DFT results

formula & symmetry & method & remark & net moment per formula unit [μB] \\
\hline
sodium barium copper oxide (NaBa$_2$Cu$_3$O$_6$) & No. 69 & r2SCAN meta-GGA & - & 0.00 \\
RbH2I2Br & Imm2 & r2SCAN+rVV10 & - & 0.00 \\
Co-Ag compound Co$_4$Ag$_3$ & No. 166 & r2SCAN meta-GGA & another spin order may be lower & 7.41 \\
Hf2Nb3Ge4 & Pnma & r2SCAN meta-GGA & - & 0.00 \\
zirconium cobalt nickel boride (Zr$_3$Co$_4$NiB$_2$) & No. 127 & r2SCAN meta-GGA & - & 3.36 \\
Fe9AlZn2 & P-3m1 & GGA-PBEsol & another spin order may be lower & 20.4 \\
palladium telluride (Pd$_6$Te) & No. 166 & r2SCAN meta-GGA & - & 0.00 \\
lithium cobalt phosphide (LiCoP) & No. 129 & GGA-PBE & - & 0.30 \\
GaMg$_2$N$_4$Sb & No. 7 & HSE06 hybrid DFT & - & 0.00 \\
cesium molybdenum fluoride (Cs$_2$MoF$_6$) & No. 164 & HSE12s & - & 2.00 \\
Sc3SbTe2 & R-3m & r2SCAN meta-GGA & - & 0.00 \\
lead cerium chloride (PbCeCl$_6$) & No. 163 & r2SCAN+rVV10 & - & 0.00 \\
K2RuO2F & P-3m1 & r2SCAN+rVV10 & another spin order may be lower & 1.00 \\
magnesium zirconium antimonide (MgZrSb) & No. 139 & r2SCAN meta-GGA & - & 0.00 \\
Sc-Mg-Ni compound Sc$_3$Mg$_4$Ni$_2$ & No. 139 & GGA-PBE & - & 0.00 \\
VMn2Al & P42/mmc & r2SCAN meta-GGA & doubtful; another spin order may be lower & 3.14 \\
aluminum chromium vanadium oxide (AlCrV$_2$O$_6$) & No. 146 & HSE06 hybrid DFT & - & 1.0 \\
Ba$_2$CdO$_6$Se & No. 225 & HSE06 hybrid DFT & - & 0.00 \\
K3MnH5 & I4/mcm, #140 & r2SCAN meta-GGA & - & 0.00 \\
Ti3Sb & P63/mmc & r2SCAN meta-GGA & - & 0.00 \\
Fe-Pd compound Fe$_3$Pd$_5$ & No. 65 & r2SCAN meta-GGA & - & 11.57 \\
FePt & Pm-3m & GGA-PBE & not the ground state & 3.45 \\
lanthanum boride (LaB$_6$) & No. 221 & r2SCAN meta-GGA & - & 0.00 \\
yttrium iridium oxide (Y$_2$IrO$_5$) & No. 2 & r2SCAN meta-GGA & the magnetic order is undecided & 0.50 \\